{"compound": "stannite Cu2ZnSnSe4", "system": "substitutional nitrogen on the selenium site (NSe), growth conditions most conducive to defect formation", "method": "r²SCAN with HSE06 band edges", "formation energy with Fermi level at valence band top (charge 0) [eV]": 3.14, "formation energy with Fermi level at valence band top (charge -1) [eV]": 3.19}
{"compound": "rhombohedral Ba6SrZr(BO3)6", "space_group": "R-3", "system": "substitutional beryllium on the boron site (BeB), growth conditions most conducive to defect formation", "method": "r²SCAN with HSE06 band edges", "formation energy with Fermi level at valence band top (charge +1) [eV]": 0.77, "formation energy with Fermi level at valence band top (charge 0) [eV]": 1.91, "formation energy with Fermi level at valence band top (charge -1) [eV]": 3.27}
{"compound": "C15H15NO8", "space_group": "P-1", "system": "C vacancy, site 2i at 0.33 0.38 0.08, in equilibrium with the phases into which the crystal would decompose", "method": "r²SCAN+rVV10 with HSE06 band edges", "formation energy with Fermi level at valence band top (charge 0) [eV]": 0.23}
{"compound": "monoclinic Pb5O4(SO4)", "space_group": "P21/c", "system": "hydrogen interstitial (H_i), growth conditions most conducive to defect formation", "method": "r²SCAN with HSE06 band edges", "remark": "further charges may be stable", "formation energy with Fermi level at valence band top (charge +1) [eV]": -1.49, "formation energy with Fermi level at valence band top (charge -1) [eV]": 4.13}
{"compound": "Cd2ZnO3", "space_group": "Imm2", "system": "F on O's site, site 4d at 0 0.15 0.78, in the growth that favours it most", "method": "r²SCAN with HSE06 band edges", "remark": "further charges may be stable; Its formation energy is below zero at every Fermi level, so either the crystal takes up this defect in bulk, or a competing phase that would limit it isn't listed", "formation energy with Fermi level at valence band top (charge +1) [eV]": -1.71}
{"compound": "Ge", "system": "lithium interstitial (Li_i), growth conditions most conducive to defect formation", "method": "r²SCAN with HSE06 band edges", "formation energy with Fermi level at valence band top (charge +1) [eV]": 0.29, "formation energy with Fermi level at valence band top (charge 0) [eV]": 1.06}
{"compound": "orthorhombic SrLuCuS3", "space_group": "Cmcm", "system": "substitutional fluorine on the sulfur site (FS), Wyckoff position 8f (0, 0.37, 0.56), at the chemical potential limit most favorable to the defect", "method": "r²SCAN with HSE06 band edges", "formation energy with Fermi level at valence band top (charge +1) [eV]": 0.28, "formation energy with Fermi level at valence band top (charge 0) [eV]": 2.51, "formation energy with Fermi level at valence band top (charge -1) [eV]": 4.99}
{"compound": "tetragonal MgCdSn2As4", "space_group": "I-4", "system": "cadmium vacancy (VCd), growth conditions most conducive to defect formation", "method": "r²SCAN+rVV10 with HSE06 band edges", "remark": "further charges may be stable", "formation energy with Fermi level at valence band top (charge 0) [eV]": 2.21, "formation energy with Fermi level at valence band top (charge -2) [eV]": 2.78}
{"compound": "monoclinic SrCa5O6", "space_group": "C2/m", "system": "substitutional lanthanum on the calcium site (LaCa), 4h site at (0, 0.17, 0.5), under the most favorable growth conditions for the defect", "method": "r²SCAN with HSE06 band edges", "formation energy with Fermi level at valence band top (charge +1) [eV]": -3.78, "formation energy with Fermi level at valence band top (charge 0) [eV]": 1.38}
{"compound": "1T-PtS2", "system": "substitutional chlorine on the sulfur site (ClS), growth conditions most conducive to defect formation", "method": "r²SCAN+rVV10 with HSE06 band edges", "formation energy with Fermi level at valence band top (charge +1) [eV]": 0.79, "formation energy with Fermi level at valence band top (charge 0) [eV]": 1.47, "formation energy with Fermi level at valence band top (charge -1) [eV]": 3.03}
{"compound": "trigonal SbI3", "system": "hydrogen interstitial (H_i), growth conditions most conducive to defect formation", "method": "r²SCAN+rVV10 with HSE06 band edges", "formation energy with Fermi level at valence band top (charge +1) [eV]": 0.48, "formation energy with Fermi level at valence band top (charge 0) [eV]": 2.32, "formation energy with Fermi level at valence band top (charge -1) [eV]": 3.10}
{"compound": "tetragonal Ta9VO25", "space_group": "I-4", "system": "substitutional iron on the tantalum site (Fe_Ta), Wyckoff site 8g, x = 0.12, y = 0.68, z = 1.0, growth conditions minimizing the defect's E_form", "method": "r²SCAN with HSE06 band edges", "remark": "further charges may be stable", "formation energy with Fermi level at valence band top (charge +1) [eV]": 1.90, "formation energy with Fermi level at valence band top (charge 0) [eV]": 3.00, "formation energy with Fermi level at valence band top (charge -1) [eV]": 4.22, "formation energy with Fermi level at valence band top (charge -2) [eV]": 5.78}